Computed values

r2SCAN+rVV10 gives Rb2HgBr2F2 [I4/mmm] a unit cell volume (14 atoms) of 362.0 Å³ and a volume per atom of 25.86 Å³.

rVV10 gives C8H21NO4Se [P-1] a unit cell volume (Z = 2) of 580.5 Å³ and a volume per atom of 8.293 Å³.

vdW-DF3-opt1 predicts that GaMo2TiC2 [P63/mmc, hexagonal] has a volume of the conventional unit cell of 143.1 Å³ and a number of formula units Z of 2.

HSE predicts that KIr(SO4)2 [C2/m] has a unit cell volume of 334.3 Å³ and a number of atoms in the cell of 24.

r²SCAN predicts that ScNi2B2 [C2/c] has a unit cell volume (Z = 4) of 219.8 Å³ and a volume per atom of 10.99 Å³.

r²SCAN gives hexagonal lanthanum sesquioxide [P-3m1, trigonal] a unit cell volume of 82.15 Å³ and a number of formula units Z of 1.

r²SCAN predicts that Ag4CuCd [C2/m, monoclinic] has a conventional cell volume (12 atoms) of 201.6 Å³.

r2SCAN+rVV10 gives LuK3I6 [R3, rhombohedral] a cell volume V (hexagonal axes) of 1353 Å³ and a number of formula units Z of 3.

r²SCAN predicts that Rh4Pb5 [Fmmm] has a unit cell volume of 1526 Å³ and a number of formula units Z of 8.

r2SCAN+rVV10 predicts that SnSiF [C2/m, monoclinic] has a unit-cell volume of 3040 Å³ and a number of atoms in the cell of 144.

GGA-PBEsol predicts that CaH4O2Br2 [C2/m, monoclinic] has a volume of the unit cell (Z = 2) of 331.4 Å³.

r²SCAN gives Ti3Nb2ZrGe2Si [Amm2, orthorhombic] a cell volume (Z = 2) of 301.6 Å³.

SevenNet-l3i5 (machine-learned potential) gives Cu3V [I4/mmm, tetragonal] a volume of the conventional unit cell (8 atoms) of 99.67 Å³.

rev-vdW-DF2 predicts that Nb2TaS3Se3 [P3m1, trigonal] has a cell volume V (9 atoms) of 184.0 Å³.

r²SCAN predicts that Ti7MoN8 [P63/mmc] has a volume of the unit cell (Z = 2) of 305.3 Å³.

r²SCAN predicts that MnPdO2 [R-3m, rhombohedral] has a unit cell volume (hexagonal axes, 12 atoms) of 138.5 Å³ and a volume per atom of 11.54 Å³.